Simulation summary

Sc2(CN2)3 (space group C2/m) by r2SCAN => electron mass 2° off the c-axis 0.34 m₀, b-axis electron effective mass 2.7 m₀, electron eff. mass (2° off the (100) normal) 18 m₀
MgZnPtO4 (space group Imma) by r2SCAN => me*[100] 0.45 m₀, effective electron mass in the c direction 0.45 m₀, b-axis electron effective mass 0.61 m₀
CaCuLaTe3 (space group No. 63) by r2SCAN+rVV10 => me*[100] 0.37 m₀, effective electron mass in the c direction 1.1 m₀, b-axis electron effective mass 1.4 m₀
BiGaHf2Pd2 (space group No. 122) by r2SCAN => electron mass m* in the basal (ab) plane 0.42 m₀, effective electron mass in the c direction 1.4 m₀
OPYZn (space group No. 129) by r2SCAN => electron mass m* in the basal (ab) plane 0.24 m₀, effective electron mass in the c direction 1.1 m₀
AlNbO4 (space group I41md) by r2SCAN => electron mass m* in the basal (ab) plane 4.0 m₀, effective electron mass in the c direction 0.95 m₀
Cs3O6RbRh2 (space group No. 12) by r2SCAN+rVV10 => b-axis electron effective mass 14 m₀
C12H8O2S (space group No. 4) by r2SCAN+rVV10 => electron eff. mass (3° off the (100) normal) 7.4 m₀, b-axis electron effective mass 14 m₀, electron mass 3° off the c-axis 36 m₀